DFT results

ScInSe2 (R3m, No. 160), Sn atom occupying an In lattice site, in the growth that favours it most
functional: r2SCAN+rVV10 with HSE06 band edges
defect formation energy at the valence band maximum (q = +1): 1.00 eV
defect formation energy at the valence band maximum (q = 0): 0.83 eV
defect formation energy at the valence band maximum (q = -1): 0.83 eV

AgAuCl4 (C2/c, No. 15), Au-site vacancy, in equilibrium with the phases into which the crystal would decompose
functional: r2SCAN+rVV10 with HSE06 band edges
remark: further charges may be stable
defect formation energy at the valence band maximum (q = +1): 2.11 eV
defect formation energy at the valence band maximum (q = 0): 2.50 eV
defect formation energy at the valence band maximum (q = -1): 3.63 eV

ZnInGaO4 (R3m, No. 160), Mg atom occupying an In lattice site, in the growth that favours it most
functional: r2SCAN with HSE06 band edges
defect formation energy at the valence band maximum (q = 0): 2.02 eV
defect formation energy at the valence band maximum (q = -1): 2.62 eV

Bi(HSeO3)(SeO3) (Cc, No. 9), H self-interstitial, in the growth that favours it most
functional: r2SCAN+rVV10 with HSE06 band edges
defect formation energy at the valence band maximum (q = +1): -1.59 eV
defect formation energy at the valence band maximum (q = 0): 1.48 eV
defect formation energy at the valence band maximum (q = -1): 4.10 eV

ordered CdTe0.5Se0.25S0.25 (I-42m, No. 121), F atom occupying a Se lattice site, in the growth that favours it most
functional: r2SCAN+rVV10 with HSE06 band edges
defect formation energy at the valence band maximum (q = +1): 0.18 eV
defect formation energy at the valence band maximum (q = -1): 2.66 eV

Bi12GeO20 (I23, No. 197), Ge on the Bi site, in the growth that favours it most
functional: r2SCAN with HSE06 band edges
defect formation energy at the valence band maximum (q = -1): 3.91 eV

BaCl2·H2O (Pnma, No. 62), O self-interstitial, in the growth that favours it most
functional: r2SCAN with HSE06 band edges
defect formation energy at the valence band maximum (q = +3): 1.79 eV
defect formation energy at the valence band maximum (q = +2): 1.16 eV
defect formation energy at the valence band maximum (q = 0): 2.24 eV
defect formation energy at the valence band maximum (q = -1): 5.64 eV
defect formation energy at the valence band maximum (q = -2): 7.70 eV

Cs2I4O11 (P21/c, No. 14), Ba atom occupying a Cs lattice site, site 4e at 0.12 0.25 0.06, in equilibrium with the phases into which the crystal would decompose
functional: r2SCAN with HSE06 band edges
defect formation energy at the valence band maximum (q = +1): -0.61 eV
defect formation energy at the valence band maximum (q = 0): 2.43 eV
defect formation energy at the valence band maximum (q = -1): 4.88 eV

Ag2CdSiTe4 (I-42m, No. 121), Si-site vacancy, in the growth that favours it most
functional: r2SCAN+rVV10 with HSE06 band edges
defect formation energy at the valence band maximum (q = +2): 1.63 eV
defect formation energy at the valence band maximum (q = +1): 2.07 eV
defect formation energy at the valence band maximum (q = -3): 4.39 eV

paracelsian-type SrGa2Si2O8, N atom occupying an O lattice site, site 4e at 0.27 0.64 0.01, in the growth that favours it most
functional: r2SCAN with HSE06 band edges
defect formation energy at the valence band maximum (q = +2): 1.26 eV
defect formation energy at the valence band maximum (q = +1): 1.84 eV
defect formation energy at the valence band maximum (q = 0): 2.56 eV
defect formation energy at the valence band maximum (q = -1): 5.65 eV

zircon-type ScAsO4 (I41/amd), Si on As's site, in the growth that favours it most
functional: r2SCAN with HSE06 band edges
remark: further charges may be stable
defect formation energy at the valence band maximum (q = +1): 2.17 eV
defect formation energy at the valence band maximum (q = 0): 1.89 eV
defect formation energy at the valence band maximum (q = -1): 3.31 eV

AgZnInTe3 (Cm, No. 8), Zn-site vacancy, in the growth that favours it most
functional: r2SCAN+rVV10 with HSE06 band edges
remark: further charges may be stable
defect formation energy at the valence band maximum (q = -1): 1.05 eV
defect formation energy at the valence band maximum (q = -2): 1.36 eV